- SrPdAl4 [Pmma]: r2SCAN meta-GGA free-carrier plasma frequency 3.34 eV, √⟨v_F²⟩ 5.53 ×10⁵ m/s, ρ0 × λ 26.9 ×10⁻¹⁶ Ω m², smallest principal plasma frequency 2.87 eV, largest principal plasma frequency 3.70 eV, electrical resistivity times electron mean free path (ρ·λ) for transport along the best axis 20.8 ×10⁻¹⁶ Ω m²
- tetragonal Cu2FeSnS4 [I-42m, no. 121], T = 300 K: r2SCAN meta-GGA phonon thermal conductivity in the a direction inside one 100 nm grain 3.8 W m-1 K-1, κL along b in a single 100 nm grain 3.8 W m-1 K-1, lattice thermal conductivity κL of an individual 100 nm crystallite along the c axis 3.5 W m-1 K-1
- trigonal Ni3Cu2Ga(10-10) slab [P-3m1, no. 164], slab thickness = 10.3 Å: r2SCAN meta-GGA work function Φ 4.70 eV
- monoclinic MgNiGe2O6 [C2/c, no. 15]: r2SCAN+U V/N 11.7 Å^3/atom
- NiAs-type VTe: r2SCANh computed direct band gap 1.42 eV, mass per unit volume 6.34 g/cc, formation energy ΔEcp relative to the most competing phases -143 meV per atom
- WRuIr2O8 [Cmm2]: SCAN density of states within about 0.4 eV of the Fermi energy 0.442 states/eV per atom
- In4N2PAs [Pmm2]: DFT (PBEsol) V/N 20.5 Å^3/atom
- Cu(111)/scheelite-structured SrMoO4(001): r2SCAN+rVV10 interfacial distance 2.15 angstrom
- triclinic Tl2MnI5 [P1, no. 1]: r2SCAN+U+rVV10 computed Eg 0.00 eV
- cubic Rb2LiAsF6 [Fm-3m, no. 225], -3.6% uniaxial strain parallel to [001]: HSE06+BSE lowest direct exciton binding energy 1.578 eV, E_opt (first bright exciton) 4.692 eV, index of refraction n at a wavelength of 589 nm accounting for electron-hole attraction 1.684
- tetragonal Hf4Co3Al16 [P4/mmm, no. 123]: r2SCAN meta-GGA density of states at the Fermi energy 0.32 per eV per atom
- monoclinic Mn3AlTe6 [Pm, no. 6]: r2SCAN+rVV10 d(log moment)/d(log volume) 0.30, bulk modulus (K) 29.3 GPa
- rhombohedral RbHoSe2 [R-3m, no. 166]: r2SCAN+rVV10 elastic constant C11 82.6 GPa, elastic constant C12 22.0 GPa, elastic constant C13 25.2 GPa, elastic constant C33 75.2 GPa, elastic constant C44 28.3 GPa, elastic constant C14 11.3 GPa
- a-B2O3–Al2O3–P2O5–SiO2 (44 mol% B2O3, 26.6 mol% Al2O3, 12.8 mol% P2O5, 16.5 mol% SiO2): r2SCAN+rVV10 (remark: a learned potential made the glass) mean Born charge of Al 2.76 e, mean Born charge of B 2.18 e, mean Born charge of O -1.57 e, mean Born charge of P 3.52 e, mean Born charge of Si 3.19 e
- PtCoO2 delafossite: DFT (PBEsol) V/N 10.1 Å^3/atom
- monoclinic Ba3SeS2 [C2/c, no. 15]: r2SCAN+rVV10 hole effective mass at 5° from the a* axis 0.92 m0, hole effective mass along b 0.95 m0, mh at 5° to [001] 0.98 m0